DFT results

Formula & Space group & Functional & Unit-cell volume (hexagonal axes) [Å³] & Number of formula units Z \\
\hline
RuScAl$_{2}$O$_{6}$ & R3, #146 & SevenNet-0 (machine-learned potential) & 297.4 & 3 \\